| Formula | Symmetry | Case | Method | Sommerfeld parameter γ [mJ/(mol K²)] |
|---|---|---|---|---|
| V2Mn3Al | Cmmm | -0.8% uniaxial strain along [100] | PBEsol+DMFT | 49.062 |